First-principles data

Within LDA, InGaY$_{2}$N$_{4}$ (R3m, no. 160) is found to have a unit cell volume (hexagonal axes) of 365.8 Å³, a number of formula units Z of 3 and a volume per atom of 15.24 Å³.
Within r2SCANh, Ta3O7F (Cmm2) is found to have a cell volume V (Z = 2) of 263.6 Å³ and a volume per atom of 11.98 Å³.